Calculated properties

formula & symmetry & method & total magnetic moment per atom [μ_B/atom] \\
\hline
tetragonal BaO$_{7}$U$_{2}$ & I4/mmm, tetragonal & r2SCAN+rVV10 & 0.00 \\
Na2Li3Ta5S10 & R3m & r2SCAN meta-GGA & 0.00 \\
orthorhombic BaTe$_{4}$Th & Cmcm, orthorhombic & r2SCAN+rVV10 & 0.00 \\
AgHg2InSe4 & I-42m & r2SCAN+rVV10 & 0.00 \\